First-principles data

Sc₂InAl₂ (P4/mbm); r²SCAN, quasi-harmonic to first order; r2SCAN-calculated average linear thermal expansivity at T = 300 K 14.6 ×10⁻⁶ K⁻¹; mean linear CTE (300–1000 K, r2SCAN) 15.6 ×10⁻⁶ K⁻¹; r2SCAN-calculated mean Grüneisen constant at 300 K 1.718; r2SCAN thermal pressure coefficient at 300 K 3.24 MPa/K
Nd2Cu3Zn3Ge3 (P-62m); r²SCAN, quasi-harmonic to first order; r2SCAN-calculated average linear thermal expansivity at T = 300 K 16.0 ×10⁻⁶ K⁻¹; mean linear CTE (300–1000 K, r2SCAN) 16.5 ×10⁻⁶ K⁻¹; r2SCAN-calculated mean Grüneisen constant at 300 K 1.94; r2SCAN thermal pressure coefficient at 300 K 4.35 MPa/K
ScGaS₃ (P6₁); r²SCAN, quasi-harmonic to first order; r2SCAN-calculated average linear thermal expansivity at T = 300 K 8.6 ×10⁻⁶ K⁻¹; mean linear CTE (300–1000 K, r2SCAN) 9.4 ×10⁻⁶ K⁻¹; r2SCAN-calculated mean Grüneisen constant at 300 K 0.44; r2SCAN thermal pressure coefficient at 300 K 0.68 MPa/K